Simulation summary

K₂Se₃ (potassium selenide) (Cmce, no. 64) by r²SCAN → net moment 0.00 μB/formula unit
Ca₂CuBe₂P₃ (calcium copper beryllium phosphide) (P6₃/mmc, no. 194) by r2SCAN+rVV10 → net moment 0.00 μB/formula unit
Ru₃Ge (ruthenium germanide) (Fm3̄m, no. 225) by GAM (remark: another spin order may be lower) → net moment 2.83 μB/formula unit
AlTa₃O₆ (aluminum tantalum oxide) (P6₃/mcm, no. 193) by r²SCAN → net moment 0.00 μB/formula unit
UAsP (P4/nmm, no. 129) by r²SCAN → net moment 0.00 μB/formula unit
ThFe2P2 (P4/nmm) by r²SCAN (remark: the magnetic order is undecided) → net moment 2.54 μB/formula unit
CsCl-type CoSi (Pm-3m) by HSE06 → net moment 0.94 μB/formula unit
Pb₂Nd₂ZnW₂O₁₂ (R3̄, no. 148) by LDA+U+SOC (remark: another spin order may be lower) → net moment 5.84 μB/formula unit
Ti2Co3Ag2 (R3m) by GGA-PBEsol (remark: another spin order may be lower) → net moment 2.28 μB/formula unit
Sr2HfZn (Pmma) by r²SCAN (remark: the magnetic order is undecided) → net moment 0.07 μB/formula unit
LuCoNi₂B₂ (lutetium cobalt nickel boride) (Cmmm, no. 65) by r²SCAN → net moment 0.00 μB/formula unit
Sb₃AsO₂S₄ (P2₁, no. 4) by r2SCAN+D4 → net moment 0.00 μB/formula unit
CoF₃ (cobalt fluoride) (C2/m, no. 12) by r2SCAN+U+rVV10 → net moment 0.00 μB/formula unit
Y₂RuO₆ (yttrium ruthenium oxide) (C2/c, no. 15) by r²SCAN → net moment 0.00 μB/formula unit
WTi3O8 (C222) by GGA-PBE (remark: another spin order may be lower) → net moment 1.47 μB/formula unit
EuZn3 (Fm-3m) by GGA-PBEsol (remark: another spin order may be lower) → net moment 6.78 μB/formula unit
TlAsO₃ (Pbcm, no. 57) by GGA-PBE → net moment 0.00 μB/formula unit
Zr-Mn-Au-In compound ZrMnAuIn (P4mm, no. 99) by PW91 (remark: another spin order may be lower) → net moment 2.94 μB/formula unit
Al16Ti7MoO40 (Pmm2) by HSE06 (remark: the magnetic order is undecided) → net moment 2.00 μB/formula unit
Ti-Mg compound TiMg (P4/mmm, no. 123) by GGA-PBE (remark: another spin order may be lower) → net moment 1.02 μB/formula unit
Mn-Fe-Ni compound MnFeNi₁₀ (C2/m, no. 12) by r²SCAN (remark: another spin order may be lower) → net moment 13.69 μB/formula unit
Na3Mg2NpO6 (C2/m) by r²SCAN → net moment 2.00 μB/formula unit
RbTl₄F₅ (rubidium thallium fluoride) (I4/m, no. 87) by HSEsol → net moment 0.00 μB/formula unit
Ba5CuAs3 (P63/mcm) by vdW-DF-cx → net moment 0.00 μB/formula unit
CsPO₃ (P4̄2₁c, no. 114) by r²SCAN → net moment 0.00 μB/formula unit
Fe₂Sn₃Si (iron tin silicide) (I4mm, no. 107) by LAK (remark: another spin order may be lower) → net moment 4.19 μB/formula unit
Ba8Zr3Sb4O24 (Cmmm) by r²SCAN → net moment 0.00 μB/formula unit
CoHf2N2 (I4/mmm) by r²SCAN → net moment 0.79 μB/formula unit
Ti-V-Co compound Ti₂VCo (Fm3̄m, no. 225) by r²SCAN → net moment 1.8 μB/formula unit
NaNO₂ (Imm2, no. 44) by r2SCAN+rVV10 → net moment 0.00 μB/formula unit
W-Co-Be compound W₆Co₆Be (R3̄m, no. 166) by r²SCAN → net moment 0.00 μB/formula unit
Np-Bi compound NpBi₃ (Pm3̄m, no. 221) by r²SCAN → net moment 0.00 μB/formula unit